Simulation summary

When Sc6Pt5Ga [P2/m] is calculated with r²SCAN, the unscreened intraband plasma energy is 4.90 eV, the minimum unscreened plasma energy over polarizations is 4.52 eV, the lowest plasmon excitation energy is 12.88 eV, the plasmonic FOM (−Re ε/Im ε) at 633 nm is 0.66, the solar energy absorption of an opaque layer is 39 % and the light transmittance τ$_v$ of a 10 nm layer is 51 %.
We ran r²SCAN+rVV10 on the (11-1) Ag$_2$SiS$_3$ surface [Cc, #9] and found that its surface energy γ is 0.52 J m⁻².
We ran r²SCAN+rVV10 on C$_{10}$H$_8$Hg$_2$N$_6$S$_4$ [C2/c, #15] and found that its in-plane electron effective mass is 2.1 m_e, its electron DOS mass m$_{de}$ is 3.6 m_e, its 300 K effective density of conduction-band states N$_C$ is 1.7e+20 per cm³, its ΔE to next CB is 0.00 eV, its hole effective mass is 6.8 m_e and its hole eff. mass (in-plane) is 6.1 m_e.
We ran r²SCAN+rVV10 with HSE06 band edges on P-4m2 InGaSb2(001) [zincblende (100)] on C2/c Lu2SiO5(10-1) and found that its hole barrier from InGaSb$_2$ into Lu$_2$SiO$_5$ is 4.34 eV and its electron barrier from Lu$_2$SiO$_5$ into InGaSb$_2$ is -2.07 eV.
When ReOF$_4$ (rhenium oxytetrafluoride) [C2/c, #15] is calculated with r²SCAN+rVV10, the total magnetic moment per atom is 0.00 μB/atom.
We ran HSE06 on the (100) Cu$_5$Au$_2$Pd$_4$ surface [C2/m, #12] (12.8 Å thin film) (remark: doubtful) and found that its DOS near E$_F$ (about ±0.2 eV) is 0.241 states/eV per atom.
We ran HSE06 + spin-orbit coupling on hole transport in yavapaiite-type BaHfP$_2$O$_8$ and found that its maximum PF/τ at 300 K is 16 ×10¹⁰ W/(m K² s), its maximum PF/τ at 600 K is 26 ×10¹⁰ W/(m K² s) and its maximum PF/τ at 900 K is 29 ×10¹⁰ W/(m K² s).
When sarcopside-type nickel phosphate is calculated with r²SCAN+U (remark: the magnetic order is undecided), the largest site-resolved magnetic moment is 1.72 Bohr magnetons, the J$_s$ is 0.17 T and the energetic preference for ferromagnetism over the lowest-lying alternative ordering is -5 meV per magnetic atom.
When AgAuPdY [I-4m2, #119] is calculated with r²SCAN, the room-temperature resistivity is 17.2 micro-ohm cm.
We ran HSE06 on URbSbO$_6$ [Imma, #74] and found that its theoretical E$_g$ (direct) is 3.33 eV, its theoretical E$_g$^SOC is 3.22 eV and its theoretical spin-orbit-corrected direct band-gap energy is 3.22 eV.
We ran r²SCAN on Y2CuO4 [I4/mmm] and found that its Pugh ratio (K/G) is 2.34, its longitudinal wave speed c$_L$ is 6.55 km/s, its transverse acoustic velocity is 3.42 km/s, its average speed of sound is 3.82 km/s, its T$_{Debye}$ is 493 K and its κ$_L$,min is 1.4 W/(m K).
We ran r²SCAN+U on GaVF3 [Pm-3m] (remark: has imaginary modes) and found that its lowest phonon frequency ω$_{min}$ (imaginary shown as negative) is -82 1/cm, its ω$_{max}$ is 540 1/cm and its highest Γ-point LO phonon wavenumber is 538 1/cm.
When the junction between In$_{0.75}$Al$_{0.25}$P$_{0.125}$Sb$_{0.875}$ and InAs$_{1-x}$Sb$_x$ (x = 0.375) on a (001) InAs$_{0.5}$Sb$_{0.5}$ substrate is calculated with HSE06 + spin-orbit coupling (remark: a layer has next to no gap), the electron barrier from In$_{0.75}$Al$_{0.25}$P$_{0.125}$Sb$_{0.875}$ into InAs$_{0.625}$Sb$_{0.375}$ is -0.737 eV, the hole barrier from In$_{0.75}$Al$_{0.25}$P$_{0.125}$Sb$_{0.875}$ into InAs$_{0.625}$Sb$_{0.375}$ is 0.115 eV, the theoretical E$_g$(In$_{0.75}$Al$_{0.25}$P$_{0.125}$Sb$_{0.875}$) is 0.558 eV and the theoretical E$_g$(InAs$_{0.625}$Sb$_{0.375}$) is -0.064 eV.
We ran r²SCAN on CuMgGdAs$_2$ [P3m1, #156] and found that its electron DOS mass m$_{de}$ is 1.2 m_e, its 300 K effective density of conduction-band states N$_C$ is 3.5e+19 per cm³, its E(next same-spin CB) − E(lowest CB) is 0.01 eV, its hole effective mass is 0.38 m_e, its hole DOS mass m$_{dh}$ is 0.67 m_e and its N$_V$ (300 K) is 1.4e+19 per cm³.
When MgSe [Pm-3n] is calculated with r²SCAN+rVV10, the average volume per atom is 32.2 Å^3/atom.
When γ-gallium selenide [R3m, #160] is calculated with r²SCAN+rVV10, the specific heat (300 K) is 0.317 J/(g K).